When TaMoB2 (Amm2) is calculated with DFT-r2SCAN, the shear modulus is 210 GPa, the Young's modulus is 514 GPa, the Poisson ratio is 0.23, the density is 11.5 g/cm³, the hydrostatic bulk modulus is 312 GPa and the universal anisotropy index is 0.10.

We ran DFT-r2SCAN on BaIrGe₃ (I4mm, No. 107) and found that its bulk modulus is 90 GPa.

When Cs₂Cd₂F₄BrCl (I4mm, No. 107) is calculated with DFT-PBEsol, the theoretical smallest direct gap is 3.009 eV.

When PbHg₃Se₃Te (Pmm2, No. 25) is calculated with r2SCANh, the theoretical smallest direct gap is 1.518 eV.

When FrTaCl₆ (C2/c, No. 15) is calculated with r2SCAN+rVV10, the electron mass (at 3° from the normal to the ab plane) is 3.5 m_e, the electron mass (along b) is 3.9 m_e and the electron mass (at 3° from a) is 4.8 m_e.

We ran r2SCAN+U on BaCaCo2F8 (P-1) and found that its bulk over shear modulus is 2.32, its longitudinal sound speed is 4.73 km/s, its transverse sound speed is 2.48 km/s, its mean sound speed is 2.77 km/s, its Debye temperature is 336 K and its minimum lattice thermal conductivity is 0.90 W/(m K).

When the point defect C_{Si} in beta-trisilicon tetranitride is calculated with DFT-r2SCAN (remark: C_Si(-4) can rearrange into a lower defect; some electrons of C_Si(-4) may be the host's own; C_Si(-4) may not be converged), the metastable transition level above valence band (-3/-4) is 4.77 eV.

We ran DFT-r2SCAN on LaIrAuSn₂ (P4/nmm, No. 129) and found that its width of hyperbolic range is 0.00 eV and its mean interband ε2 from 800 to 2500 nm is 28.